{"formula": "Br5IrK2", "sg": "P4/mmm", "xc": "r2SCAN", "volume of the conventional unit cell (8 atoms) [Å³]": 266.9}
{"formula": "CdTe2Zn", "sg": "P3m1", "xc": "SevenNet-l3i5 (machine-learned potential)", "unit cell volume [Å³]": 132.1, "number of formula units Z": 1}
{"formula": "CoPt5Si3", "sg": "I-4m2", "xc": "PBEsol", "volume of the unit cell (Z = 2) [Å³]": 263.5}
{"formula": "Br6CaInPbTl", "sg": "R3", "xc": "PBEsol", "unit cell volume (hexagonal axes) [Å³]": 1066, "number of atoms in the cell": 30}
{"formula": "AlMn2O8Sc3", "sg": "P213", "xc": "r2SCAN+U", "unit cell volume [Å³]": 653.0, "number of atoms in the cell": 56}
{"formula": "SnCN2", "sg": "R-3m", "xc": "MACE-MPA-0 (machine-learned potential)", "cell volume V (hexagonal axes, Z = 3) [Å³]": 201.0, "volume per atom [Å³]": 16.75}
{"formula": "In2Pt3Sr", "sg": "P6/mmm", "xc": "r2SCAN", "unit cell volume [Å³]": 125.6, "number of atoms in the cell": 6}
{"formula": "delafossite CuO2Rh", "xc": "PBEsol", "cell volume (hexagonal axes) [Å³]": 140.6, "number of formula units Z": 3}